Calculated properties

According to DFT-r2SCAN, Ca2Pd2Ga (C2/c) has a G-modulus of 30 GPa and a Young's modulus of elasticity of 78 GPa.
At the EV93 level, the (010) surface plane of Fe$_3$Cr$_5$ (Cmmm, no. 65) (7.9 Å slab) (remark: doubtful: the cells may be in different spin or electronic states, so their differences needn't come from the stated change) shows a net magnetic moment μ of 0.8 μB per atom.
At the r²SCAN+rVV10 level, 1T-silicon ditelluride (P$\bar{3}$m1, no. 164) (at a temperature of 300 K) shows a κ-weighted median phonon group velocity for transport along the least conductive direction of 1.4 km/s and a median lifetime of the phonons responsible for heat conduction along the hardest heat-flow direction of 87 ps.
According to r²SCAN with HSE06 band edges, interstitial Na in ZrO2 (Pca21) (in the growth that favours it most) (remark: further charges may be stable) has a formation energy at the VBM for charge state +1 of -0.83 eV and a formation energy at the VBM for charge state 0 of 4.01 eV.
At the DFT-PBEsol level, the (110) surface of B2 ErZn (Pm-3m) (9.9 Å film) (remark: doubtful: the run may have ended in a false, metastable or unconverged electronic or spin state) shows a surface formation energy of 1.1 J/m^2.
At the DFT-r2SCAN level, the (0001) surface plane of palmierite-type Nb$_2$Ba$_3$O$_8$ (top layer Ba, then 3 O, from the bulk band edges) shows a surface IP of 4.7 eV.
At the HSE06+BSE level, potassium aurate (KAuO$_2$) (Cmcm, no. 63) (+0.75% biaxial strain parallel to (001)) shows an E$_b$ (lowest direct exciton) of 2.293 eV.
According to r²SCAN+rVV10, Cu$_6$I$_5$Br (P3m1, no. 156) has a net magnetic moment μ of 0.0 μB per atom.
According to DFT-HSE06, Mn$_4$YCa$_3$O$_{12}$ (Pm, no. 6) has a maximum absolute site-projected moment within Mn spheres of 2.90 μ_B.
According to r²SCAN+rVV10, AgGdRaS$_3$ (C2/m, no. 12) has a cell volume per atom of 26 Å^3/atom.
At the DFT-r2SCAN level, SnAu$_{14}$Sb (Amm2, no. 38) shows a V$_{zz}$ at the Sn nucleus of 7.75 ×10²¹ V/m², a η of the EFG at Sn of 0.33, a V$_{zz}$ at the Sb nucleus of -6.08 ×10²¹ V/m², a η of the EFG at Sb of 0.06, a modulus of the antimony nuclear quadrupole coupling e²Qq/h of 79.8 MHz and a position of the highest-frequency peak in the antimony NQR spectrum of 23.9 MHz.
At the HSE06+BSE level, BiNbO4 (I41/a) shows an E$_b$ (lowest direct exciton) of 0.329 eV, an optical gap (lowest bright exciton) of 4.030 eV and a n$_{BSE}$(589 nm) of 2.608.
At the DFT-r2SCAN level, KNpN2 (C2/m) (at 300 K) shows a lattice thermal conductivity of 8.9 W m-1 K-1, an isotopically pure lattice thermal conductivity of 8.9 W m-1 K-1, a lattice thermal conductivity κ$_L$ for 100 nm grains of 6.3 W m-1 K-1, a thermal diffusivity of the lattice of 4.4 mm²/s, an isochoric heat capacity Cv of 2.00 MJ/(m³ K) and an anharmonic phonon linewidth as a percentage of phonon frequency (weighted by heat capacity) of 1.8.
According to EAM (force field), Ni$_3$Au$_7$ (C2/m, no. 12) has a lowest ω$_{opt}$(Γ) (< 0 if imaginary) of 40.13 cm^-1.
According to DFT-r2SCAN, Ru$_3$Sc$_3$SiAs$_2$ (P$\bar{6}$2m, no. 189) (remark: metallic, and in good metals electrons carry most of the heat) has a bulk-to-shear modulus ratio of 1.75, a speed of longitudinal sound waves of 6.42 km/s, a transverse elastic wave velocity v$_t$ of 3.66 km/s, a Debye sound velocity v$_D$ of 4.07 km/s, a Debye temperature (Θ$_D$) of 482 K and a minimum lattice thermal conductivity κ$_{min}$ of 1.2 W m-1 K-1.
At the DFT-r2SCAN level, ZrZnIn (Cmmm) shows an average Zr Bader charge of 1.13 e, an average Zn Bader charge of -0.47 e and an average In Bader charge of -0.67 e.
According to DFT-PBEsol, TaTiC (R3m, no. 160) has a lowest ω$_{opt}$(Γ) (< 0 if imaginary) of 204.5 cm^-1.
According to DFT-r2SCAN, Si$_2$CN$_4$ (Aea2, no. 41) has a cell volume per atom of 13 Å^3/atom.
According to DFT-r2SCAN, CaSi (Cmcm) has a Si–Si nearest-neighbor distance of 2.40 Å and a nearest-neighbour bond length d(Ca–Si) of 3.08 Å.
According to DFT-r2SCAN, AlScCu$_2$O$_4$ (C2/m, no. 12) has a theoretical density of 4.85 g/cc, a formation energy ΔE$_{cp}$ relative to the most competing phases of 45 meV atom⁻¹ and a cohesive energy of the solid of 5.75 eV/atom.
At the r²SCAN+SOC level, the (110) surface plane of AlMoTaTi (P4mm, no. 99) (11.5 Å slab) shows a theoretical bandgap of 0.0 eV.
At the r²SCAN+U level, NiAlO$_4$H$_2$ (Pmc2$_1$, no. 26) shows a bulk modulus K of 132 GPa.
According to DFT-r2SCAN, FeMgY (Cmcm, no. 63) has a DOS at E$_F$ of 0.61 per eV per atom.
At the DFT-r2SCAN level, Al$_2$ZnCuSc$_4$ (R$\bar{3}$m, no. 166) shows a bulk modulus K of 84 GPa.